Within PBEsol, rhombohedral ordered AlAs0.5P0.5 (space group No. 160) (biaxial ε∥ = +1%, (11-20) plane) is found to have a lowest zone-center optical phonon frequency (negative if imaginary) of 62.19 cm-1, a relative permittivity εr (electronic contribution, averaged over directions) of 8.964 and a zero-frequency electronic refractive index (directional average) of 2.994.
hexagonal zirconium vanadium nitride ZrVN2 (space group No. 187) was studied in PBE, where its lowest zone-center optical phonon frequency (negative if imaginary) equals 166.3 cm-1.
Within r2SCAN, CsAgF6 (space group R-3) is found to have a calculated density of 4.21 g cm⁻³, an energy above the convex hull of competing phases of -40 meV per atom and a cohesive energy per atom of 2.63 eV/atom.
Within LDA, B2 LiMg (space group Pm-3m) is found to have a density of states within about 0.4 eV of the Fermi energy of 0.415 states/eV per atom.
orthorhombic bismuth vanadium oxide Bi2VO5 (space group No. 36) was studied in r2SCAN+U+rVV10, where its calculated density equals 8.24 g cm⁻³.
orthorhombic barium chloride iodide (space group No. 62) was studied in r2SCAN+rVV10, where its net magnetic moment μ equals 0.00 μ_B/atom.
monoclinic sodium vanadium selenide NaV2Se4 (space group No. 11) was studied in r2SCAN (remark: the magnetic order is undecided), where its maximum magnetic moment on an individual atom equals 1.60 μB, its magnetisation μ0M equals 0.22 T, its magnitude of the spin polarisation P at the Fermi energy equals 60 % and its energy change from FM to the most stable non-FM ordering equals 1 meV per magnetic atom.
Experiment gives GeTe (R3m) a hole mass of 0.3 m_e (2e+20 carriers per cm³, density-of-states). Within SCAN, rhombohedral germanium(II) telluride is found to have a hole eff. mass (directional harmonic avg.) of 0.121 m0.
Within r2SCAN, honeycomb sodium iridate is found to have a calculated density of 7.03 g cm⁻³, an energy above the convex hull of competing phases of 8 meV per atom, a cohesive energy per atom of 4.34 eV/atom and a DOS at EF of 0.11 per eV per atom.
Within r2SCAN, rhombohedral strontium arsenide Sr2As (space group No. 166) is found to have a volume per atom of 45.1 Å3/atom.
Li2RhGa (space group F-43m) was studied in PBEsol, where its elastic stiffness constant C44 equals 65.18 GPa, its isotropic Poisson ratio (VRH) equals 0.314, its polycrystalline longitudinal elastic wave velocity vl equals 4.910 km/s, its S-wave velocity of the polycrystalline material equals 2.559 km/s and its Debye temperature ΘD from the average sound velocity equals 363.2 K.
Within r2SCAN, hexagonal cerium ruthenium boride CeRu3B2 (space group No. 191) is found to have a net magnetic moment μ of 0.00 μ_B/atom.
triclinic Ba2HO22P6V3 (space group No. 2) was studied in r2SCAN+U (remark: the magnetic order is undecided), where its maximum magnetic moment on an individual atom equals 1.54 μB, its magnetisation μ0M equals 0.16 T and its energy change from FM to the most stable non-FM ordering equals 0.0 meV per magnetic atom.
tetragonal F2NNb (space group No. 99) was studied in HSE06, where its net magnetic moment μ equals 0.00 μ_B/atom.
Within HSE06@PBE, monoclinic ordered Sn0.25Ge0.75Te (space group No. 8) is found to have a theoretical bandgap energy of 0.73 eV.
A 2D slab of monoclinic tungsten molybdenum sulfide WMo2S6 (space group No. 8) (layer number N = 1) was studied in MACE-MPA-0+D3(BJ) (machine-learned potential), where its cleavage energy Ecl equals 0.55 J m⁻².
Within EAM (force field), γ-TiAl (space group P4/mmm) (remark: without LO-TO splitting) is found to have a highest optical phonon frequency at Γ of 411 cm-1.
NaTlBaO3 (space group C2/c) was studied in r2SCAN+rVV10, where its K0 equals 81 GPa.
Within PBE+D3(BJ), GeSiC2 (space group P-6m2) (-3% uniaxial strain along [1-100]) is found to have an a of 3.100 Å, a calculated density of 3.661 g cm⁻³, a mean nearest-neighbour (NN) spacing of 1.799 Å, a shortest Ge–X distance (X in the first shell) of 1.801 Å, a longest center-to-vertex distance in the Ge coordination polyhedron of 1.814 Å and an average lateral strain of 0.514 %.
Within PBEsol, tetragonal sodium zinc antimonide (space group No. 129) is found to have a (ρλ)_c of 376.1 10⁻¹⁶ Ω m².
A sheet of BiInTe3 (space group C2/m) (2 layers) was studied in PBE+D3(BJ) (remark: doubtful: the cells may differ in a second way, such as a distortion that only some of them made, so their differences needn't come from the stated change), where its cleavage energy Ecl equals 0.44 J m⁻².
Within PBEsol, orthorhombic EuPdSn intermetallic (space group No. 62) is found to have a non-f band gap (PBEsol, valence from the Hubbard-I limit) of 0.0 eV.
Within r2SCAN, monoclinic cobalt manganese sulfide Co3MnS4 (space group No. 6) is found to have a calculated density of 3.97 g cm⁻³, an energy above the convex hull of competing phases of 34 meV per atom and a cohesive energy per atom of 4.28 eV/atom.
Within r2SCAN linear response, mean field, Ba3Fe8Ge2As6 (space group Amm2) (transition: Néel) is found to have a molecular-field Néel point from a linear-response calculation of 1647 K.